## Ca2TaWO6 (R3)
r²SCAN+U results
rms atomic displacement of calcium per Cartesian direction at 0 K: 0.051 Å
rms atomic displacement of tantalum per Cartesian direction at 0 K: 0.026 Å
rms atomic displacement of tungsten per Cartesian direction at 0 K: 0.026 Å
rms atomic displacement of oxygen per Cartesian direction at 0 K: 0.059 Å